{"compound": "Co4InSn2Sb", "space_group": "I4/mmm", "system": "on the lattice of Ag4InSn2Sb", "method": "PBEsol+DMFT", "linear specific heat coefficient γ [mJ/(mol K²)]": 150.08}
{"compound": "Co3Pt", "space_group": "I4/mmm", "method": "PBEsol+DMFT", "linear specific heat coefficient γ [mJ/(mol K²)]": 58.48}